CaInO₆I [P312, #149] / PET-MAD-S 1.6 (machine-learned potential) / atomic volume 13.7 Å³/atom
Pd₃₁Si₁₂ [P321, #150] / r²SCAN / shortest Pd–Si distance 2.38 Å
La₂MgCrO₆ [P-1, #2] / r2SCAN+U / bulk modulus 165 GPa
SrCuS₂ [P4/nmm, #129] / r²SCAN / CIELAB lightness L* 44 / a* (CIELAB colour) 7 / colour coordinate b* 3 / chroma (C*_ab) 7
MgSn₂O₃ [Pnma, #62], (0 0 1) surface, outermost layer Sn, subsurface O, from the bulk band edges / r²SCAN / CBM depth below vacuum 3.35 eV
ScMo₂B₆ [P6/mmm, #191] / PET-OMat-S (machine-learned potential) / frequency of the lowest Γ-point optical mode (negative values denote imaginary frequencies) 175.6 cm⁻¹
CdBeGe₂N₄ [I-4, #82] / HSE / theoretical electronic band gap 2.99 eV
MgNiSi₂ [Cmcm, #63] / r²SCAN / product of resistivity and electron mean free path along the least favourable axis 20.4 ×10⁻¹⁶ Ω m²